Simulation summary

Formula & Symmetry & Theory & Result \\
\hline
triclinic Nb$_{12}$Li$_{11}$O$_{36}$ & P1 & r2SCAN & enthalpy of formation -2.75 eV atom⁻¹ \\
tetragonal Ni$_{3}$PtFe$_{2}$V$_{2}$ & I4mm & PBEsol & N(E) within ~0.4 eV of E$_{F}$ 0.920 states/eV per atom; spin polarization near the Fermi level -7.90 %; maximum local spin moment 2.565 Bohr magnetons \\